First-principles data

Calculations on Pd4Ni3Sn2 (C2/m, no. 12) with DFT (PBEsol) yield a unit cell volume of 255.8 Å³ and a number of formula units Z of 2.
With hybrid DFT (HSE06), we obtain for RbAlAsH (R3m) a unit cell volume (hexagonal axes) of 279.6 Å³, a number of atoms in the cell of 12 and a volume per atom of 23.30 Å³.
With DFT (r2SCAN), we obtain for SrYO2 (P21/m, no. 11) a unit cell volume (16 atoms) of 294.1 Å³ and a volume per atom of 18.38 Å³.
Calculations on HfTa2N (P4/nmm, no. 129) with DFT (r2SCAN) yield a unit cell volume (Z = 2) of 120.9 Å³.